Na2PtC2 in P-3m1 | r2SCAN meta-GGA | frequency ω of the strongest infrared-active mode 561 cm⁻¹ | integrated IR intensity (strongest peak) 287 km/mol | IR intensity summed over all modes 730 km/mol | frequency of the highest polar LO mode 568 cm⁻¹